Calculated properties

compound & space group & case & functional & remark & result \\
\hline
orthorhombic K$_{2}$MgZnP$_{2}$ & Ibam, orthorhombic & - & r²SCAN shifted to the HSE06 gap & - & computed E$_{onset}$ − E$_{g}$ 0.39 eV; direct optical absorption onset E$_{onset}$ at 10 μm⁻¹ 3.24 eV; direct absorption coefficient at 589 nm 0.0057 per μm; ideal solar cell efficiency for a 0.5 μm thick absorber with direct absorption only 11.2 % \\
hexagonal Gd$_{3}$WO$_{6}$(BO$_{3}$) & P6$_{3}$, hexagonal & - & r²SCAN and HSE06 & - & maximum thickness-shear electromechanical coupling coefficient k² 4.2 %; max. e31,f (clamped film) 0.60 C/m2; largest piezoelectric energy harvesting (PEH) figure of merit 2.6 GPa \\
tetragonal Y$_{5}$RhS$_{4}$ & I4/mmm, tetragonal & - & DFT (r2SCAN) & - & shortest Y–Rh distance 2.76 Å; shortest Y–S distance 2.78 Å \\
tetragonal Pt$_{4}$GaSn & P4/mmm, tetragonal & - & DFT (r2SCAN) & - & imaginary part of the dielectric constant due to interband transitions at 3 eV 9.4; imaginary part of the dielectric constant due to interband transitions at 5 eV 6.6 \\
triclinic C$_{12}$H$_{15}$ClN$_{4}$O$_{7}$ & P$\bar{1}$, triclinic & - & r²SCAN+rVV10 & - & conduction-band effective mass along the [101] axis 2.6 m_e; electron effective mass at 22° from [10$\bar{1}$] 20 m_e \\
74.2ZnO-18.3WO$_{3}$-7.5Ga$_{2}$O$_{3}$ glass (mol%) & - & - & r²SCAN+rVV10 & a learned potential made the glass & material density 5.88 g/cm^3 \\
Pd3PtGe & C2/m & - & DFT (r2SCAN) & - & plasma frequency 4.59 eV; root mean square (RMS) electron velocity on the Fermi surface 5.16 ×10⁵ m/s; interconnect figure of merit ρλ 13.0 ×10⁻¹⁶ Ω m²; ω$_{p}$,min 3.61 eV; Drude plasma energy (maximum over directions) 5.30 eV; resistivity–mean free path product along the best axis 9.24 ×10⁻¹⁶ Ω m² \\
CsCuBe2F8 & R-3 & - & DFT (r2SCAN) & - & total magnetic moment per atom 0.17 μB/atom \\
ZnAl2Te3Se & P1 & - & r²SCAN+rVV10 & - & G-modulus 23.4 GPa; Young's modulus 58.6 GPa; Poisson ratio 0.25; D$_{calc}$ 4.79 g/cm^3; bulk modulus of elasticity 38.8 GPa; universal anisotropic index 0.93 \\
Pb3CdSe4 & R-3m & - & r²SCAN+rVV10 & - & maximum M$_{2}$ (longitudinal acoustic mode) 200.32 10⁻¹⁵ s³/kg; maximum n⁷p²/(ρv) for Brillouin scattering 8836.7 10⁻⁹ m² s/kg; pressure coefficient of the mean refractive index 29.48 10⁻³ per GPa; maximum stress-optic coefficient 96.42 per TPa \\
cubic La$_{12}$Ni$_{6}$Ge & Im$\bar{3}$, cubic & - & DFT (r2SCAN) & - & plasma frequency 2.01 eV; root mean square (RMS) electron velocity on the Fermi surface 2.00 ×10⁵ m/s; interconnect figure of merit ρλ 26.8 ×10⁻¹⁶ Ω m² \\
CaB2N2H10 & C2 & - & r²SCAN+rVV10 and r²SCAN & - & Froehlich coupling parameter of the electron polaron 2.50; polaronic binding energy of a conduction electron 130 meV; electron polaron mass 1.2 m_e; α$_{h}$ 4.48; polaron binding energy for holes 242 meV; effective LO phonon energy ħω_LO 50 meV \\
tetragonal CaFeNiSi$_{2}$ & I$\bar{4}$m2, tetragonal & - & DFT (r2SCAN) & - & d(log moment)/d(log volume) 2.41; bulk modulus of elasticity 97.4 GPa \\
orthorhombic BaPtAs$_{2}$ & Cmcm, orthorhombic & - & PBEsol + spin-orbit coupling & - & plasma energy ħω_p 3.7 eV; r.m.s. band velocity at the Fermi level 0.59 ×10⁶ m/s; ω$_{log}$ 12 meV; Allen–Dynes root-mean-square phonon frequency ω$_{2}$ 14 meV; electron-phonon coupling constant λ times mean square phonon energy 98 meV²; energy below which phonons contribute 50% of the EPC constant λ 11 meV \\
orthorhombic SrSbS$_{3}$ & Pnma, orthorhombic & - & DFT (r2SCAN) & - & absorption cross section per particle volume (C$_{abs}$/V) for a small sphere immersed in water, 400 to 700 nm 11 μm²/μm³; absorption cross section per particle volume (C$_{abs}$/V) for a small sphere immersed in water, 700 to 1350 nm 6.8 μm²/μm³ \\
orthorhombic CeRuS$_{3}$ & Pnma, orthorhombic & - & DFT (r2SCAN) & - & total magnetic moment per atom 0.00 μB/atom \\
CaCu9Ge4 & I4/mcm & - & DFT (r2SCAN) & - & shortest Cu–Ge distance 2.44 Å; nearest-neighbour Cu–Cu distance 2.45 Å; shortest Ca–Ge distance 3.36 Å \\
cubic Ba$_{2}$YbRuO$_{6}$ & Fm$\bar{3}$m, cubic & - & DFT (r2SCAN) & - & cell volume per atom 14.3 Å^3/atom \\
monoclinic Ba$_{2}$AgMoO$_{6}$(20$\bar{1}$) surface & C2/m, monoclinic & terminated by a half-occupied layer of Ag over BaO$_{2}$ & DFT (r2SCAN) & - & mean in-plane tensile surface stress -0.1 N/m \\
BaAgCrSe3 & P21/m & - & DFT (r2SCAN) & - & vibrational contribution to the free energy at 50 K 23 meV atom⁻¹; vibrational contribution to the free energy at 100 K 17 meV atom⁻¹; vibrational contribution to the free energy at 200 K -8 meV atom⁻¹; vibrational contribution to the free energy at 298 K -45 meV atom⁻¹; vibrational contribution to the free energy at 600 K -201 meV atom⁻¹; vibrational contribution to the free energy at 1000 K -468 meV atom⁻¹ \\
Pnma BaCu2S2(001) on P-3m1 SrMg2Sb2(0001) & - & - & r²SCAN+rVV10 with HSE06 band edges & - & VBO (BaCu$_{2}$S$_{2}$ − SrMg$_{2}$Sb$_{2}$) -0.381 eV; CBO (BaCu$_{2}$S$_{2}$ − SrMg$_{2}$Sb$_{2}$) 0.356 eV \\
tetragonal GdSF & P4/nmm, tetragonal & T/K = 300 & DFT (r2SCAN) & - & median heat-carrier MFP 23 nm; median v$_{g}$ of heat-carrying phonons 2.6 km s⁻¹; median relaxation time of heat-carrying phonons 8.1 ps \\
tetragonal Ag$_{2}$BeSnSe$_{4}$ & I$\bar{4}$, tetragonal & T/K = 300 & r²SCAN+rVV10 & - & median heat-carrier MFP 7.1 nm; median v$_{g}$ of heat-carrying phonons 1.3 km s⁻¹; median relaxation time of heat-carrying phonons 5.3 ps \\
trigonal Rb$_{2}$LiCrBr$_{6}$ & P$\bar{3}$m1, trigonal & - & r²SCAN+U+rVV10 & - & m$_{e}$* 2.80 m_e \\